First-principles data

crystal, symmetry, method, result
LaNbSi3, P63/mmc, r²SCAN, conventional cell volume 195.6 Å³; number of formula units Z 2; volume per atom 19.56 Å³
Ni3Au2Cd3, Pmmm, PBE, conventional cell volume 128.2 Å³; number of atoms in the cell 8
ordered Sn0.75Ge0.25Se2, P-3m1, LDA, conventional cell volume (12 atoms) 286.9 Å³; volume per atom 23.91 Å³
PtInSe3, P-3m1, rev-vdW-DF2, conventional cell volume 239.4 Å³; number of atoms in the cell 10
SrGeTeO6, P312, PBEsol, conventional cell volume (Z = 1) 121.5 Å³; volume per atom 13.50 Å³
Nb2VBi, P42/mmc, r²SCAN, conventional cell volume 146.9 Å³; number of atoms in the cell 8
Tl2O6BrCl, R3m, MACE-MPA-0 (machine-learned potential), conventional cell volume (hexagonal axes) 601.3 Å³; number of atoms in the cell 30
CaCu3Sn2, C2/m, r²SCAN, conventional cell volume 480.0 Å³; number of atoms in the cell 24